{"compound": "H3B3O6", "space_group": "Pnma, no. 62", "method": "r²SCAN+rVV10", "VB1–VB2 splitting [eV]": 0.00}
{"compound": "Ba2CdUS6", "space_group": "C2/m, no. 12", "method": "r²SCAN+rVV10", "VB1–VB2 splitting [eV]": 0.19}
{"compound": "Rb6UMo4O18", "space_group": "C2/c, no. 15", "method": "r²SCAN", "VB1–VB2 splitting [eV]": 0.00}
{"compound": "LuBi3O6", "space_group": "R-3, no. 148", "method": "r²SCAN", "VB1–VB2 splitting [eV]": 0.00}
{"compound": "PbZn2(BO3)2", "space_group": "Pccn, no. 56", "method": "r²SCAN", "VB1–VB2 splitting [eV]": 0.00}
{"compound": "Cs2AgPmI6", "space_group": "P-3m1, no. 164", "method": "r²SCAN+rVV10", "VB1–VB2 splitting [eV]": 0.00}
{"compound": "C4H4O4Br2", "space_group": "C2/c, no. 15", "method": "r²SCAN+rVV10", "VB1–VB2 splitting [eV]": 0.00}
{"compound": "Ca2AlTaO6", "space_group": "P2_1/c, no. 14", "method": "r²SCAN", "VB1–VB2 splitting [eV]": 0.00}